Ba3Ca2As3 (P63/mcm) was studied in r2SCAN+rVV10, where its formation energy equals -1.23 eV per atom. Rb3Ag2FeF9 (P-3m1) was studied in r2SCAN+U, where its formation energy equals -2.40 eV per atom. Within r2SCAN+rVV10, Ge-Se-Te glass (32 at.% Se and 32 at.% Te, balance Ge) (remark: a learned potential made the glass) is found to have a harmonic heat capacity (500 K) of 0.266 J/(g K) and a harmonic heat capacity (600 K) of 0.267 J/(g K). aluminum hafnium zirconium yttrium oxide glass (Al0.72Hf0.12Zr0.09Y0.07O1.605) was studied in r2SCAN+rVV10 (remark: a learned potential made the glass), where its harmonic heat capacity (500 K) equals 0.685 J/(g K) and its harmonic heat capacity (600 K) equals 0.717 J/(g K). Cr2ScRbO8 (Pnma) was studied in r2SCAN shifted to the HSE06 gap, where its onset of direct absorption at 1 per μm equals 4.12 eV, its calculated onset above band gap equals 0.12 eV, its onset of direct absorption at 10 per μm equals 4.29 eV, its direct absorption at 589 nm equals 0.00 per μm and its efficiency of an ideal solar cell 0.5 μm thick by direct absorption equals 0.0 %. Cu3BiBa2O6 (P4/mmm) was studied in r2SCAN+U, where its quadrupole coupling size (Bi) equals 53.0 MHz and its highest NQR line (Bi) equals 8.84 MHz. F on O's site in wurtzite BeO (P63mc) was studied in PBE0 (remark: some electrons of F_O(-3) may be the host's own), where its transition level above valence band (-1/-3) equals 9.30 eV. GaHo3O6 (Cmc21) was studied in r2SCAN, where its isochoric specific heat at 298 K equals 0.298 J/(g K). Bi3In3La2 (Pmmm) was studied in r2SCAN+rVV10, where its electrons per atom (filled shells, In 5p) equals 1.7, its electrons per atom (filled shells, Bi 6s) equals 1.7, its band centre from the Fermi level (filled shells, Bi 6s) equals -11.03 eV, its electrons per atom (filled shells, Bi 6p) equals 3.1 and its band centre from the Fermi level (filled shells, Bi 6p) equals -2.78 eV. Within r2SCAN, AlPd2La (R-3m) is found to have a density of states within about 0.2 eV of the Fermi level of 0.556 states/eV per atom and a mean Fermi velocity of 5.398 10⁵ m/s. Pt3Co2V (Cmmm) was studied in r2SCAN, where its states at the Fermi level per eV per atom of its element (V 3d) equals 1.10, its states at the Fermi level per eV per atom of its element (Co 3d) equals 0.88 and its states at the Fermi level per eV per atom of its element (Pt 5d) equals 0.28. AuPd2Ac2 (Cmmm) was studied in r2SCAN, where its plasma frequency equals 4.28 eV, its rms Fermi velocity equals 5.54 ×10⁵ m/s, its resistivity times mean free path equals 16.0 ×10⁻¹⁶ Ω m², its lowest plasma frequency equals 4.18 eV, its highest plasma frequency equals 4.37 eV and its resistivity times mean free path along best axis equals 15.3 ×10⁻¹⁶ Ω m². N-type carriers in BeCu2GeTe4 (I-4) was studied in HSE06 with spin–orbit coupling, where its Seebeck coefficient at 600 K (doping 1e+18 per cm³) equals -464 μV/K, its Seebeck coefficient at 600 K (doping 1e+19 per cm³) equals -301 μV/K, its Seebeck coefficient at 600 K (doping 1e+20 per cm³) equals -143 μV/K and its Seebeck coefficient at 600 K (doping 1e+21 per cm³) equals -59 μV/K. A neutral Cd vacancy (next to 4 Se) in MgCd5S2Se4 (R3) (24-atom cell, from the pure elements) was studied in LDA (remark: doubtful: it includes the strain energy of another functional's geometry), where its formation energy equals 3.73 eV. Mg12Sr (I4/mmm) was studied in r2SCAN, where its resistivity times mean free path along worst axis equals 21.4 ×10⁻¹⁶ Ω m². Within r2SCAN, N_i migration in zinc blende InP (charge state +1, unpaired electrons: 2) (remark: If the spin changes on the way, to 0 unpaired electrons, the barrier in r2SCAN could be as low as 1.08 eV; If the spin changes on the way, to 0 unpaired electrons, the barrier in HSE06 could be as low as 1.18 eV) is found to have a migration barrier (in all three dimensions) of 1.56 eV. A complex of a missing oxygen atom and aluminum replacing zirconium in ordered Hf0.5Zr0.5O2 (Pc) (an ordered alloy) was studied in HSE06, where its binding energy (positive if they attract) (Al_Zr(0) + v_O(+2) → Al_Zr–v_O(+2)) equals 0.82 eV, its binding energy (positive if they attract) (Al_Zr(-1) + v_O(+2) → Al_Zr–v_O(+1)) equals 1.15 eV, its binding energy (positive if they attract) (Al_Zr(-1) + v_O(+1) → Al_Zr–v_O(0)) equals 0.78 eV, its binding energy (positive if they attract) (Al_Zr(-1) + v_O(0) → Al_Zr–v_O(-1)) equals 0.28 eV and its binding energy (positive if they attract) (Al_Zr(-1) + v_O(-2) → Al_Zr–v_O(-3)) equals -0.42 eV. Within PBEsol0, AuLiH2 (R-3m) (-3% uniaxial strain along [11-20]) is found to have an energy relative to the unstrained cell of 1.643 meV/atom and a uniaxial stress, positive in tension of -1.792 GPa. Within r2SCAN, In2Ag2Sr (C2/m) is found to have a states at the Fermi level of 0.36 per eV per atom. CaBr2O6 (P-3) was studied in r2SCAN+rVV10, where its magnetic moment equals 0.00 μB per atom. C5H12ClN3O2 (P21) was studied in r2SCAN+rVV10, where its hole mass (along b) equals 3.2 m_e and its hole mass (at 2° from c) equals 22 m_e. Within r2SCAN+rVV10, cubic LaRh2(111) grown on rhombohedral Al2O3(0001) (remark: this method failed a lab check: work of separation) is found to have a work of separation of 2.00 J/m². Within r2SCAN, In3Au2CuLa3 (P-62m) is found to have a plasma frequency of 2.93 eV, a rms Fermi velocity of 4.19 ×10⁵ m/s, a resistivity times mean free path of 25.7 ×10⁻¹⁶ Ω m², a lowest plasma frequency of 2.17 eV, a highest plasma frequency of 4.04 eV and a resistivity times mean free path along best axis of 14.8 ×10⁻¹⁶ Ω m². Within r2SCAN, Co4Y3Si4 (Immm) is found to have a states at the Fermi level per eV per atom of its element (Y 4d) of 0.51, a states at the Fermi level per eV per atom of its element (Co 3d) of 0.60 and a states at the Fermi level per eV per atom of its element (Si 3p) of 0.30.